| formula | symmetry | method | remark | magnetic moment per formula unit [μB] |
|---|---|---|---|---|
| eta-AuSn4 | Ccce, No. 68 | PBE | - | 0.00 |
| Ba6IrF | R-3 | r²SCAN | - | 0.09 |
| lanarkite-type Pb2O(SeO4) | - | r²SCAN | - | 0.00 |
| CaCu2S2 | P-3m1, No. 164 | r2SCAN+rVV10 | - | 0.00 |
| Cr2Re2Mn | I4/mmm, No. 139 | PBE | - | 0.00 |
| MnSnS3 | R3, No. 146 | HSE06 | another spin order may be lower | 3.0 |
| Mg3Hg | I4/mmm, No. 139 | r²SCAN | - | 0.00 |
| Ca2Ir3Zn | R-3m, No. 166 | r²SCAN | - | 0.00 |
| Ca3MnV4(PO4)8 | C2/m, No. 12 | r2SCAN+U | the magnetic order is undecided | 0.00 |
| Ba5W4O15 | P63/mmc | r²SCAN | the magnetic order is undecided | 0.00 |
| Hf4C3 | R-3m, No. 166 | r²SCAN | - | 0.00 |
| NaCaAsO4 | Cmcm, No. 63 | r²SCAN | - | 0.00 |
| Rb3NiO2 | P42/mnm, No. 136 | PBEsol | - | 1.00 |
| Hf4CrC2Te | P-6m2 | PBEsol | another spin order may be lower | 2.45 |
| TaNbC | Pnma, No. 62 | r²SCAN | - | 0.00 |
| Zr6N | P-31m, No. 162 | r²SCAN | - | 0.00 |